According to r²SCAN, the tetragonal Fe2Ir(101) surface (space group I4/mmm, tetragonal) has a surface energy of 2.66 J/m^2. At the r²SCAN+U level, the triclinic SrCaNi(PO4)2(01-1) surface (space group P-1, triclinic) (2 O termination above O) shows a Δz of surface O (positive away from the slab center) of -0.09 Å. At the HSE06 + spin-orbit coupling level, rhombohedral InSbSe2 (space group R-3m, rhombohedral) shows a thermopower S (undoped, T = 300 K) of -3 μV/K, a thermopower S (undoped, T = 600 K) of 20 μV/K and a thermopower S (undoped, T = 900 K) of 29 μV/K. At the r²SCAN level, orthorhombic Cu2MgO4 (space group Imma, orthorhombic) shows a mean Bader charge on copper atoms of 1.34 e, a mean Bader charge on magnesium atoms of 1.75 e and a mean Bader charge on oxygen atoms of -1.11 e. At the r²SCAN+rVV10 level, monoclinic C11H8FN3O (space group Pc, monoclinic) shows a shortest H–N distance of 1.02 Å, a shortest C–H distance of 1.08 Å, a shortest C–O distance of 1.23 Å, a shortest C–N distance of 1.33 Å and a shortest C–F distance of 1.36 Å. According to PBEsol, a neutral gallium-site vacancy (site 2 of 3) in orthorhombic InGa2As3 (space group Pmm2, orthorhombic) (24-atom supercell) has a computed ε(lowest unoccupied) − ε(highest occupied) of 0.000 eV. According to r²SCAN, tetragonal Mn2Sb (space group P4/nmm, tetragonal) has a volumetric mass density of 6.80 g/cc, a decomposition energy (negative if stable) of -2 meV atom⁻¹, a cohesive energy of the solid of 3.17 eV/atom and a density of states at the Fermi energy of 0.53 per eV per atom. As measured, it has a density of 7 g/cm³. According to GAM, γ-Mg2SiO4 (+1.5% axial strain in the [111] direction) has an E_strain of 1.857 meV atom⁻¹ and a uniaxial stress (tension positive) of 4.674 GPa. At the r²SCAN level, AgZnGa (space group I4mm) shows an EFG V_zz (Ga) of -6.50 ×10²¹ V/m², a quadrupole asymmetry parameter for gallium of 0.00, a Ga quadrupolar coupling magnitude of 26.9 MHz and a Ga NQR frequency ν_NQR (highest line) of 13.4 MHz. At the r²SCAN level, cubic Cd4Be3Si3O12Te (space group P-43n, cubic) shows a vibrational contribution to the free energy at 50 K of 84 meV atom⁻¹, a vibrational contribution to the free energy at 100 K of 82 meV atom⁻¹, a vibrational contribution to the free energy at 200 K of 73 meV atom⁻¹, a vibrational contribution to the free energy at 298 K of 57 meV atom⁻¹, a vibrational contribution to the free energy at 600 K of -24 meV atom⁻¹ and a vibrational contribution to the free energy at 1000 K of -184 meV atom⁻¹. At the r²SCAN+rVV10 level, tetragonal TaO2(100) grown on hexagonal Sc5Si3(0001) shows a work of separation of 2.12 J/m^2, a shortest film–substrate distance of 1.81 Å and a ΔΦ (TaO2 relative to Sc5Si3) of 1.68 eV. According to r²SCAN, monoclinic YMg11In (space group C2/m, monoclinic) has a shear modulus μ of 32.1 GPa, an elastic modulus (E) of 77.1 GPa, a Poisson's ratio of 0.20, a volumetric mass density of 2.58 g/cc, a bulk modulus of 43.1 GPa and an A_U of 0.11. At the r²SCAN level, Ti3Cu4Ge4 (space group Immm) shows a volume magnetization μ_0M of 0.11 T and a DOS spin polarization at E_F of -11 %. At the r²SCAN level, tetragonal YbCo2Si2 (space group I4/mmm, tetragonal) shows an Yb 5d partial density of states at the Fermi level per eV per Yb atom of 0.34, an Yb 4f partial density of states at the Fermi level per eV per Yb atom of 2.36, a Co 3d partial density of states at the Fermi level per eV per Co atom of 0.42 and a Si 3p partial density of states at the Fermi level per eV per Si atom of 0.15. At the r²SCAN level, a random substitutional alloy of CuAl0.75Fe0.25S2 (space group I-42d, tetragonal) shows a volume per atom of 18.4 Å3/atom. According to r²SCAN, tetragonal TiNb2 (space group I4/mmm, tetragonal) has a ratio of absorption cross-section to particle volume for a small sphere suspended in water at wavelengths of 400 to 700 nm of 15 μm²/μm³ and a ratio of absorption cross-section to particle volume for a small sphere suspended in water at wavelengths of 700 to 1350 nm of 3.6 μm²/μm³.